Calculated properties

Calculations on BaCoMnGe2 [Fdd2] with DFT (PBE) (remark: doubtful) yield a conventional cell volume (Z = 8) of 836.8 Å³. Calculations on AgB4Ge [Pmmm] with DFT (PBE) yield a volume of the unit cell (6 atoms) of 63.58 Å³.